K3Pb5ThF17 (P1) by HSE06 => calculated band gap E<sub>g</sub> 5.46 eV